DFT results

[r2SCAN with spin–orbit coupling] zinc manganese oxide Zn3MnO4 in No. 121: anisotropy constant K = 0.025 MJ/m³, MAE = 0.015 meV per magnetic atom